DFT results

Compound & Symmetry & Case & Theory & Remark & Result \\
\hline
Ta2Se5 & Pmmn & -3% biaxial strain in the (001) plane & PET-MAD-S 1.6+D3(BJ) (machine-learned potential) & - & E(ε) − E(0) 13.39 meV per atom; average in-plane stress (tensile positive) -2.292 GPa \\
antifluorite magnesium silicide & - & +2% biaxial strain in the (111) plane, other dimensions held & PBEsol+D3(BJ) & - & E(ε) − E(0) 7.771 meV per atom; average in-plane stress (tensile positive) 2.872 GPa \\
HfTi4S10 & C2/m & -1.6% biaxial strain in the (001) plane & r2SCAN+rVV10 & - & E(ε) − E(0) 3.701 meV per atom; average in-plane stress (tensile positive) -1.877 GPa \\
LaGeN$_{2}$F & Cmcm & -2.4% uniaxial strain along [100], other dimensions held & r²SCAN & - & E(ε) − E(0) 3.747 meV per atom; σ (uniaxial, tension positive) -3.181 GPa \\
In$_{4}$NP$_{2}$As & Pm & -3% biaxial strain in the (100) plane & PBEsol & - & E(ε) − E(0) 20.23 meV per atom; average in-plane stress (tensile positive) -4.751 GPa \\
Mg2CoSn & P63/mmc & -2% uniaxial strain along [11-20] & SevenNet-0 (machine-learned potential) & - & E(ε) − E(0) 1.601 meV per atom; σ (uniaxial, tension positive) -1.402 GPa \\
Cu$_{2}$InGaTe$_{4}$ & I-42m & +1.5% biaxial strain in the (001) plane & N12 & - & E(ε) − E(0) 2.203 meV per atom; average in-plane stress (tensile positive) 0.888 GPa \\
Hf2ZrSSe5 & Cm & +2% biaxial strain in the (001) plane, other dimensions held & rVV10 & - & E(ε) − E(0) 8.350 meV per atom; average in-plane stress (tensile positive) 2.525 GPa \\
MgPd$_{5}$Al$_{4}$ & P4/mmm & -3% biaxial strain in the (100) plane, other dimensions held & OFR2 & doubtful & E(ε) − E(0) 28.11 meV per atom \\
Cs$_{2}$ScAlTe$_{4}$ & C2 & +3% biaxial strain in the (001) plane, other dimensions held & LDA & - & E(ε) − E(0) 6.412 meV per atom; average in-plane stress (tensile positive) 0.840 GPa \\
beta-silicon nitride & P6$_{3}$/m & -1.5% uniaxial strain along [11-20] & LDA & - & E(ε) − E(0) 2.261 meV per atom; σ (uniaxial, tension positive) -4.662 GPa \\
A15 Ta$_{3}$Sn & - & -0.5% uniaxial strain along [111] & r2SCAN-L & doubtful: the k-mesh, or the interpolation on it, may be too coarse & E(ε) − E(0) -0.041 meV per atom; σ (uniaxial, tension positive) 0.167 GPa \\
chalcopyrite ZnGeAs2 & I-42d & +2.4% uniaxial strain along [100] & PBEsol & - & E(ε) − E(0) 2.896 meV per atom; σ (uniaxial, tension positive) 1.780 GPa \\
Hf$_{2}$ZrTiO$_{8}$ & Cmm2 & -1.2% biaxial strain in the (001) plane & r2SCAN+rVV10 & - & E(ε) − E(0) 4.228 meV per atom; average in-plane stress (tensile positive) -4.766 GPa \\
C$_{10}$H$_{10}$F$_{6}$IN$_{2}$P & C2/m & -1.5% biaxial strain in the (100) plane, other dimensions held & rVV10 & - & E(ε) − E(0) 0.430 meV per atom; average in-plane stress (tensile positive) -0.389 GPa \\
gamma-germanium nitride & - & +2% uniaxial strain along [001], other dimensions held & PBEsol & doubtful: two programs disagree under PBEsol & E(ε) − E(0) 4.521 meV per atom \\
InAl$_{3}$As$_{3}$P & Amm2 & +4.5% shear strain between [100] and [001] & GFN1-xTB (tight binding) & doubtful: the cells may differ in a second way, such as a distortion that only some of them made, so their differences needn't come from the stated change & E(ε) − E(0) -4.538 meV per atom; shearing stress (τ) 0.657 GPa \\
Na$_{2}$PbGeSe$_{4}$ & Cm & +1.5% biaxial strain in the (010) plane & SevenNet-l3i5 (machine-learned potential) & - & E(ε) − E(0) 0.666 meV per atom; average in-plane stress (tensile positive) 0.260 GPa \\
Ac$_{4}$Se$_{3}$STe$_{2}$ & Cm & -0.5% uniaxial strain along [010] & r²SCAN & - & E(ε) − E(0) 0.121 meV per atom; σ (uniaxial, tension positive) -0.214 GPa \\
Li4AgCl5 & R3m & -1% uniaxial strain along [1-100] & r2SCAN+D4 & - & E(ε) − E(0) 0.129 meV per atom; σ (uniaxial, tension positive) -0.191 GPa \\
W$_{4}$Ni & I4/m & -2% biaxial strain in the (001) plane & MEAM (force field) & doubtful: it relaxed to a cell whose proportions differ from the given one's by over 8% & E(ε) − E(0) 17.45 meV per atom; average in-plane stress (tensile positive) -9.821 GPa \\
chalcopyrite copper aluminum disulfide & I-42d & +3% uniaxial strain along [001], other dimensions held & PBEsol+D3(BJ)+U & - & E(ε) − E(0) 5.571 meV per atom; σ (uniaxial, tension positive) 3.439 GPa \\
YSeO$_{3}$F & P2$_{1}$/m & +1.5% uniaxial strain along [100], other dimensions held & r²SCAN & - & E(ε) − E(0) 1.860 meV per atom; σ (uniaxial, tension positive) 2.315 GPa \\
CdZn$_{4}$Se$_{4}$Te & R3m & +1.6% biaxial strain in the (11-20) plane & PBEsol & - & E(ε) − E(0) 3.898 meV per atom; average in-plane stress (tensile positive) 1.595 GPa \\
LiTlS & P3m1 & +2.25% shear strain between [0001] and [1-100] & MACE-MPA-0 (machine-learned potential) & - & E(ε) − E(0) 0.151 meV per atom; shearing stress (τ) 0.091 GPa \\
HfRuI$_{6}$ & P-31m & +1.5% biaxial strain in the (0001) plane & LDA & - & E(ε) − E(0) 1.305 meV per atom; average in-plane stress (tensile positive) 0.391 GPa \\
WMo$_{2}$TaO$_{8}$ & P2/m & +1.12% shear strain between [100] and [001] & PET-OMAD-S (machine-learned potential) & - & E(ε) − E(0) 1.399 meV per atom; shearing stress (τ) 3.505 GPa \\